DFT results

tetragonal BaCa2Mg (P4/mmm) by r2SCAN+SOC → cell volume 170.4 Å³, number of atoms in the cell 4
rhombohedral ordered Sc0.5Ga0.5N (R-3m) by PBEsol → unit cell volume (hexagonal axes) 123.2 Å³, number of atoms in the cell 12, volume per atom 10.27 Å³
monoclinic BaSrMg4As4 (C2/m) by r2SCAN → unit cell volume 520.6 Å³, number of formula units Z 2, volume per atom 26.03 Å³
MgSnO3 (R3m) by LDA → cell volume (hexagonal axes) 193.1 Å³, number of formula units Z 3
monoclinic Ge2SO3 (Cm) by BEEF-vdW → cell volume V 354.8 Å³, number of formula units Z 4
LuBiO4 (P2/c) by r2SCAN → cell volume V 151.5 Å³, number of formula units Z 2
hexagonal Mg3Y3AuSi2 (P-62m) by PET-MAD-S 1.6 (machine-learned potential) → unit cell volume (Z = 1) 195.4 Å³, volume per atom 21.71 Å³
L12 TiCo3 (Pm-3m) by SCAN (remark: doubtful) → unit cell volume 46.55 Å³, number of formula units Z 1
tetragonal GdPt2B2C (I4/mmm) by r2SCAN → unit cell volume 155.3 Å³, number of formula units Z 2
V6O11 (P-1) by r2SCAN+U+rVV10 → unit-cell volume (Z = 2) 341.4 Å³
chalcopyrite ZnSiAs2 by r2SCAN → unit cell volume (Z = 4) 343.4 Å³
rhombohedral KNaF2 (R-3m) by CHGNet 0.3.0 (machine-learned potential) → volume of the unit cell (hexagonal axes) 197.5 Å³, number of formula units Z 3, volume per atom 16.45 Å³
MnRhBi3 (Cmmm) by PBEsol (remark: doubtful: it relaxed to a cell whose proportions differ from the given one's by over 8%) → conventional cell volume 479.6 Å³, number of formula units Z 4
monoclinic AlI3 (P21/c) by SCAN → conventional cell volume (Z = 4) 703.8 Å³
trigonal ordered Ga0.5Al0.5As (P3m1) by GFN1-xTB (tight binding) → cell volume V (12 atoms) 273.7 Å³
hexagonal ScNbN2Br2 (P-6m2) by PBEsol → unit-cell volume (6 atoms) 107.0 Å³
Hf3ZrCN3 (Amm2) by PBE → cell volume V 193.2 Å³, number of formula units Z 2
Cu24Al7Pb (Fm-3m) by r2SCAN → conventional cell volume 1595 Å³, number of atoms in the cell 128
tetragonal NaInPo2 (I-42d) by PBE → unit cell volume (Z = 4) 691.8 Å³
trigonal ScInAl2O6 (P-3m1) by PBEsol → cell volume V (10 atoms) 106.4 Å³
rhombohedral Fe2Pt (R32) by MACE-MPA-0 (machine-learned potential) → cell volume (hexagonal axes, Z = 6) 244.4 Å³, volume per atom 13.58 Å³
IrPt2CuAl2 (P-4m2) by PBEsol → volume of the unit cell 99.76 Å³, number of formula units Z 1
trigonal Ga3Al3As3Sb2P (P31m) by LDA → cell volume V (Z = 1) 282.8 Å³, volume per atom 23.57 Å³
hexagonal TiSi (P63/mmc) by PBEsol → cell volume 65.64 Å³, number of atoms in the cell 4
tetragonal PdCu4Zn5 (P4/mmm) by r2SCAN → cell volume 127.6 Å³, number of formula units Z 1
orthorhombic SrB4O7 (Pmn21) by r2SCAN → unit cell volume (24 atoms) 201.1 Å³, volume per atom 8.380 Å³
cubic ScZrFeCo (F-43m) by r2SCAN → unit cell volume (Z = 4) 253.3 Å³
monoclinic SrZrO3 (Cm) by vdW-DF2 → cell volume V 483.7 Å³, number of formula units Z 6
hexagonal CdTe (P63/mmc) by r2SCAN → unit cell volume 114.1 Å³, number of formula units Z 2
rhombohedral SrNi2Ge (R-3m) by PET-OMat-S (machine-learned potential) → volume of the conventional unit cell (hexagonal axes) 232.7 Å³, number of atoms in the cell 12, volume per atom 19.39 Å³
monoclinic AgAuAsPO4 (Pm) by rev-vdW-DF2 → unit cell volume (Z = 2) 251.5 Å³, volume per atom 15.72 Å³
orthorhombic BaNiO2 (Cmcm) by rigid-ion Morse (force field) (remark: doubtful: it relaxed to a cell whose proportions differ from the given one's by over 8%) → cell volume 275.1 Å³, number of atoms in the cell 16